Simulation summary

Calculations on α-Zr in P63/mmc with r2SCAN+rVV10 yield a cell volume (2 atoms) of 46.54 Å³ and a volume per atom of 23.27 Å³.
Calculations on Y₃ScZn₄ in R3̄m, no. 166 with r2SCAN yield a cell volume (hexagonal axes) of 519.6 Å³, a number of atoms in the cell of 24 and a volume per atom of 21.65 Å³.